r2SCAN gives rhombohedral NTi2Zn in R-3m, rhombohedral an E_form of -1.15 eV per atom. WC predicts that Ca3Fe2O5 in Immm (remark: doubtful: it includes the strain energy of another functional's geometry) has an E_form of -2.44 eV per atom. r²SCAN+rVV10 predicts that tetragonal Cd4SSeTe2 in I-4, tetragonal has an E_form of -0.62 eV per atom. HSE06 gives rhombohedral Ir3RuTe8 in R-3, rhombohedral (remark: doubtful: it includes the strain energy of another functional's geometry) an E_form of -0.40 eV per atom. r2SCAN predicts that Ag2Bi2PdO6 in C2/m has an E_form of -0.65 eV per atom. PET-OMAD-S (machine-learned potential) predicts that AlBNSb in P3m1 (remark: doubtful: it includes the strain energy of another functional's geometry) has an E_form of -0.09 eV per atom. r²SCAN+rVV10 gives monoclinic HgSe2 in C2/c, monoclinic an E_form of -0.05 eV per atom. PBEsol gives CoAg2CuSn2 in Immm (remark: not the ground state) an E_form of 0.09 eV per atom. r2SCAN gives triclinic Cu2O5Ti2 in P-1, triclinic an E_form of -2.29 eV per atom. r²SCAN+U gives trigonal FrNbO8V2 in P-3m1, trigonal an E_form of -2.59 eV per atom. r2SCAN gives LaPb3O in Cmcm an E_form of -1.36 eV per atom. B3LYP predicts that Ca3TbAlTi3O12 in Pc has an E_form of -3.49 eV per atom. r2SCAN gives tetragonal Al4Co5Si in P4/mmm, tetragonal an E_form of -0.54 eV per atom. r²SCANh gives Ca2DyTaO6 in P21/c an E_form of -3.49 eV per atom. HSE06 predicts that La4ScSbSe2 in P2/m has an E_form of -1.23 eV per atom. r2SCAN predicts that Al2Ga2AsSb3 in Pmm2 has an E_form of -0.30 eV per atom. r2SCAN gives triclinic Ba25F54Sn in P1, triclinic an E_form of -4.07 eV per atom. TM predicts that tetragonal HgO6Ta2 in P4_2/mnm, tetragonal has an E_form of -2.29 eV per atom. N12 predicts that monoclinic Au3Pt in C2/m, monoclinic has an E_form of 0.02 eV per atom. r2SCAN gives FeCo7 in P4/mmm an E_form of -0.05 eV per atom. r²SCAN+rVV10 gives tetragonal hafnium monosulfide in I4_1md, tetragonal an E_form of -1.77 eV per atom. HSEsol gives triclinic AgHgInS3SeZn in P1, triclinic an E_form of -0.57 eV per atom. PBEsol gives cubic SnTi3 in Pm-3m, cubic an E_form of -0.30 eV per atom. r2SCAN predicts that SrMo2Ge2C in P4/mmm has an E_form of -0.28 eV per atom. r2SCAN gives monoclinic GeO6Te2 in P2_1/c, monoclinic an E_form of -1.32 eV per atom. LDA predicts that monoclinic Ag2Cr2S6Sb in C2/m, monoclinic (remark: doubtful: it includes the strain energy of another functional's geometry) has an E_form of -0.44 eV per atom. PBEsol predicts that tetragonal Cu8Mg in I4/mmm, tetragonal has an E_form of -0.01 eV per atom. LAK gives tetragonal Ge2P4Si in I-42m, tetragonal an E_form of -0.03 eV per atom. r2SCAN predicts that orthorhombic BaCdF6Mg in Imma, orthorhombic has an E_form of -3.46 eV per atom. r2SCAN gives Sm2RuGe in Amm2 an E_form of -0.64 eV per atom. PBEsol gives trigonal Cs2H6LiMn in P-3m1, trigonal an E_form of -0.24 eV per atom. PET-OMAD-S (machine-learned potential) predicts that VW in Pm-3m has an E_form of -0.09 eV per atom.